DD-RSH-CAM predicts that a Se vacancy defect in Zn2TeSe in P-4m2, No. 115 has a (0/2+) level relative to the valence band maximum of 1.22 eV and a (0/2+) level's depth below the conduction band minimum of 1.21 eV.
r2SCAN with HSE06 band edges predicts that F on O's site in Pr2MoB2O9 in P-1 (site 2i at 0.36 0.06 0.38) (remark: further charges may be stable; 4f levels left out) has a (0/+) level relative to the valence band maximum of 3.33 eV and a (0/+) level's depth below the conduction band minimum of 1.41 eV.
hybrid DFT (HSE06) predicts that a N-for-O substitution in Na2LuMoO4(PO4) in Ibca, No. 73 (Wyckoff position 16f (0.04, 0.13, 0.77)) (remark: further charges may be stable) has a (+/3+) level relative to the valence band maximum of 1.68 eV, a (+/3+) level's depth below the conduction band minimum of 4.03 eV, a (0/+) level relative to the valence band maximum of 2.45 eV, a (0/+) level's depth below the conduction band minimum of 3.26 eV, a (-/0) level relative to the valence band maximum of 2.52 eV and a (-/0) level's depth below the conduction band minimum of 3.19 eV.
hybrid DFT (HSE06) predicts that a Ge vacancy defect in SnGeS3 in P2_1/c, No. 14 has a (2-/0) level relative to the valence band maximum of 0.80 eV, a (2-/0) level's depth below the conduction band minimum of 1.37 eV, a (4-/2-) level relative to the valence band maximum of 0.97 eV and a (4-/2-) level's depth below the conduction band minimum of 1.19 eV.
hybrid DFT (HSE06) predicts that a Cd vacancy defect in Cd2GeSiP4 in I-4, No. 82 (2c lattice site at (0, 0.5, 0.25) in reduced coordinates) (remark: further charges may be stable) has a (2+/4+) level relative to the valence band maximum of 0.10 eV, a (2+/4+) level's depth below the conduction band minimum of 1.98 eV, a (-/2+) level relative to the valence band maximum of 0.39 eV, a (-/2+) level's depth below the conduction band minimum of 1.70 eV, a (2-/-) level relative to the valence band maximum of 0.57 eV and a (2-/-) level's depth below the conduction band minimum of 1.51 eV.
hybrid DFT (HSE06) predicts that an Al-for-Si substitution next to an Al-for-Si substitution in 4H-silicon carbide has a (-/0) level relative to the valence band maximum of 0.12 eV, a (-/0) level's depth below the conduction band minimum of 3.02 eV, a (2-/-) level relative to the valence band maximum of 0.82 eV and a (2-/-) level's depth below the conduction band minimum of 2.32 eV.
r2SCAN with HSE06 band edges gives a Si vacancy defect in delta′-strontium metasilicate (4e site (0.16, 0.09, 0.41)) a (+/2+) level relative to the valence band maximum of 0.35 eV, a (+/2+) level's depth below the conduction band minimum of 6.16 eV, a (0/+) level relative to the valence band maximum of 1.23 eV, a (0/+) level's depth below the conduction band minimum of 5.28 eV, a (-/0) level relative to the valence band maximum of 2.12 eV and a (-/0) level's depth below the conduction band minimum of 4.39 eV.
r2SCAN with HSE06 band edges gives Sn on In's site in In2O3 in Pbcn (remark: further charges may be stable; Its formation energy is below zero at every Fermi level, so either the crystal takes up this defect in bulk, or a competing phase that would limit it isn't listed) a (0/+) level relative to the valence band maximum of 2.46 eV and a (0/+) level's depth below the conduction band minimum of 0.01 eV.
r2SCAN with HSE06 band edges gives the S self-interstitial in 8H-zinc sulphide (remark: further charges may be stable) a (0/+) level relative to the valence band maximum of 0.68 eV, a (0/+) level's depth below the conduction band minimum of 2.71 eV, a (2-/0) level relative to the valence band maximum of 3.08 eV and a (2-/0) level's depth below the conduction band minimum of 0.30 eV.
hybrid DFT (HSE06) gives the Mg self-interstitial in magnesium orthosilicate (Mg2SiO4) in P-3m1, No. 164 (remark: further charges may be stable) a (+/2+) level relative to the valence band maximum of 5.95 eV and a (+/2+) level's depth below the conduction band minimum of 0.72 eV.
r2SCAN+rVV10 with HSE06 band edges predicts that a S vacancy defect in ottemannite tin sesquisulfide (4c lattice site at (0.28, 0.25, 0.71) in reduced coordinates) (remark: further charges may be stable) has a (0/2+) level relative to the valence band maximum of 0.32 eV and a (0/2+) level's depth below the conduction band minimum of 0.92 eV.
r2SCAN with HSE06 band edges predicts that a Be-for-B substitution in Ba2Ca(BO3)2 in C2/m, No. 12 (remark: further charges may be stable) has a (-/0) level relative to the valence band maximum of 1.57 eV and a (-/0) level's depth below the conduction band minimum of 4.33 eV.
PBE0 gives an interstitial H atom next to an In-for-Sn substitution in rutile stannic oxide a (0/+) level relative to the valence band maximum of 0.64 eV.
r2SCAN with HSE06 band edges predicts that a substitutional As impurity in hexagonal-diamond germanium (remark: further charges may be stable) has a (0/+) level relative to the valence band maximum of 0.38 eV and a (0/+) level's depth below the conduction band minimum of 0.01 eV. As measured, Ge (diamond, Fd-3m) has a defect level below the conduction band of 0.013 eV (for As, donor).
hybrid DFT (HSE06) predicts that O on F's site in CdPdF6 in R-3 has a (0/+) level relative to the valence band maximum of 0.60 eV, a (0/+) level's depth below the conduction band minimum of 3.48 eV, a (-/0) level relative to the valence band maximum of 3.51 eV and a (-/0) level's depth below the conduction band minimum of 0.57 eV.
r2SCAN with HSE06 band edges gives a F-for-O substitution in BZO (BaZrO3) in R-3c, No. 167 (remark: further charges may be stable) a (0/+) level relative to the valence band maximum of 4.70 eV and a (0/+) level's depth below the conduction band minimum of 0.00 eV.
r2SCAN+rVV10 with HSE06 band edges predicts that a Cl-for-O substitution in C4H4BrN2NaO3 in C2/c, No. 15 (Wyckoff position 8f (0.15, 0.36, 0.86)) has a (0/+) level relative to the valence band maximum of 1.77 eV, a (0/+) level's depth below the conduction band minimum of 2.70 eV, a (-/0) level relative to the valence band maximum of 3.93 eV and a (-/0) level's depth below the conduction band minimum of 0.54 eV.
hybrid DFT (HSE06) predicts that a P vacancy defect in MoFe2P12 in Pbcn, No. 60 (8d site (0.17, 0.02, 0.8)) (remark: further charges may be stable) has a (-/0) level relative to the valence band maximum of 0.53 eV, a (-/0) level's depth below the conduction band minimum of 0.11 eV, a (2-/-) level relative to the valence band maximum of 0.55 eV and a (2-/-) level's depth below the conduction band minimum of 0.09 eV.
DD-RSH-CAM gives an interstitial H atom in Zn2OS in I-42d, No. 122 a (-/+) level relative to the valence band maximum of 3.19 eV and a (-/+) level's depth below the conduction band minimum of 0.14 eV.
r2SCAN+rVV10 with HSE06 band edges predicts that a Ge-for-As substitution in K3Al2As3 in P2_1/m, No. 11 (2e site (0.31, 0.25, 0.47)) has a (-/0) level relative to the valence band maximum of 0.60 eV and a (-/0) level's depth below the conduction band minimum of 1.48 eV.
DFT (r2SCAN) gives a Si antisite on the N site next to a Ge-for-Si substitution in beta-silicon nitride (remark: Ge_Si–Si_N(+1) can rearrange into a lower defect; the host may rearrange around Ge_Si–Si_N(+1); Ge_Si–Si_N can rearrange into a lower defect) a (+/2+) level relative to the valence band maximum of 0.92 eV and a (-/+) level relative to the valence band maximum of 1.71 eV.
hybrid DFT (HSE06) gives interstitial Cu in Hf2(CN2)N2 in P-3m1 a (-/+) level relative to the valence band maximum of 2.66 eV and a (-/+) level's depth below the conduction band minimum of 0.89 eV.
hybrid DFT (HSE06) gives an interstitial Pt atom in La2Si2O7 glass (avg. over sites) (remark: this method failed its lab check; a learned potential made the glass) a (2+/3+) level relative to the valence band maximum of 0.75 eV, a (2+/3+) level's depth below the conduction band minimum of 5.09 eV, a (+/2+) level relative to the valence band maximum of 3.06 eV and a (+/2+) level's depth below the conduction band minimum of 2.77 eV.
hybrid DFT (HSE06) predicts that a S-for-O substitution in C12H10CdN2O8 in P2/c, No. 13 (4g site at (0.25, 0.05, 0.2)) has a (0/+) level relative to the valence band maximum of 0.04 eV and a (0/+) level's depth below the conduction band minimum of 3.49 eV.